{"compound": "Ag-Zn compound AgZn7", "space_group": "Fm-3m", "method": "DFT (r2SCAN)", "Bader partial charge averaged over Ag sites [e]": -0.34, "Bader partial charge averaged over Zn sites [e]": 0.05}
{"compound": "vanadium molybdenum aluminum carbide (V2Mo4Al3C3)", "space_group": "C2/c", "method": "DFT (r2SCAN)", "Bader partial charge averaged over V sites [e]": 1.08, "Bader partial charge averaged over Mo sites [e]": 0.34, "Bader partial charge averaged over Al sites [e]": 0.37, "Bader partial charge averaged over C sites [e]": -1.54}
{"compound": "cesium silver chloride (CsAg3Cl4)", "space_group": "Cmmm", "method": "r2SCAN+rVV10", "Bader partial charge averaged over Cs sites [e]": 0.85, "Bader partial charge averaged over Ag sites [e]": 0.58, "Bader partial charge averaged over Cl sites [e]": -0.65}
{"compound": "Co2AuAl3", "space_group": "P4/mmm", "method": "DFT (r2SCAN)", "Bader partial charge averaged over Co sites [e]": -1.99, "Bader partial charge averaged over Au sites [e]": -1.62, "Bader partial charge averaged over Al sites [e]": 1.87}
{"compound": "Ti-Nb-V-Zn compound TiNbVZn", "space_group": "P4mm", "method": "DFT (r2SCAN)", "Bader partial charge averaged over Ti sites [e]": 0.96, "Bader partial charge averaged over Nb sites [e]": 0.03, "Bader partial charge averaged over V sites [e]": -0.05, "Bader partial charge averaged over Zn sites [e]": -0.95}
{"compound": "rhodium gallium boride (Rh12GaB6)", "space_group": "Im-3", "method": "DFT (r2SCAN)", "Bader partial charge averaged over Rh sites [e]": -0.12, "Bader partial charge averaged over Ga sites [e]": 0.52, "Bader partial charge averaged over B sites [e]": 0.16}
{"compound": "lanthanum telluride (La2Te3)", "space_group": "I-42d", "method": "r2SCAN+rVV10", "Bader partial charge averaged over La sites [e]": 1.70, "Bader partial charge averaged over Te sites [e]": -1.14}
{"compound": "Ta2Nb4Si3C3", "space_group": "C2/c", "method": "DFT (r2SCAN)", "Bader partial charge averaged over Ta sites [e]": 1.47, "Bader partial charge averaged over Nb sites [e]": 1.35, "Bader partial charge averaged over Si sites [e]": -0.91, "Bader partial charge averaged over C sites [e]": -1.87}